Calculated properties

Crystal	Symmetry	Theory	Remark	Magnetic moment per formula unit [μB]
orthorhombic Al5CuZr2	#55	r²SCAN	-	0.00
L21 MnRu2Ge	-	r²SCAN	-	0.00
rhombohedral VCl3	#148	optB88-vdW	-	2.0
monoclinic V8ZnCa7O16	#12	r²SCAN	-	0.00
K2YInCl6	Fm-3m	r²SCAN+rVV10	-	0.00
monoclinic Ga2Hg3Cu2S2Cl6	#15	HSEsol	-	0.00
orthorhombic Be2Ir	#70	r²SCAN+rVV10	-	0.00
BaBiF5	C2/c	GGA-PBE	-	0.00
tetragonal ZnNi2Co	#123	WC	other calculations of this phase find no net moment	2.46
monoclinic Ti3Ba3O8	#12	r²SCAN	the magnetic order is undecided	2.00
K2NiCl5	I4mm	r²SCAN+rVV10	-	1.00
orthorhombic InSbOS2	#62	r²SCAN+rVV10	-	0.00
hexagonal Al4Zr5	#193	r²SCAN	-	0.00
orthorhombic CuAgCs2O2	#58	r²SCAN	-	0.00
Ba3GeO	Pm-3m	r²SCAN+rVV10	-	0.00
Na2CdAl2Te5	C2	HSEsol	-	0.00
pseudowollastonite-type SrGeO3	-	r²SCAN	-	0.00
cubic AlCoCuMn	#216	r²SCAN	another spin order may be lower	5.20
tetragonal Be4TeSe3	#121	HSEsol	-	0.00
triclinic TcMg3N4	#2	r²SCAN	-	0.00
NiMnSe2	C2	r²SCAN	-	3.0
monoclinic VSnO4	#13	HSE06	-	0.00
ZnSi3P2	Imm2	r²SCAN	-	0.00
cubic ZnPtRhSc	#216	r²SCAN	-	0.00
triclinic V2AgLi3F12	#1	PBE+U	another spin order may be lower	2.00
triclinic Ga2In7CdON9	#1	r²SCAN	-	0.00
orthorhombic MnGaCu2Se4	#39	AM05+SOC	not the ground state	4.19
monoclinic InCdHgLiS4	#10	HSE06+D3	-	0.00
hexagonal TaFeS2Te2	#187	SCAN	another spin order may be lower	2.69
triclinic HfMnF6	#2	HSE06	doubtful	0.00
orthorhombic NiPtCo2	#47	GGA-PBEsol	another spin order may be lower	4.48
monoclinic FeMnLu2O6	#14	r²SCAN	-	4.0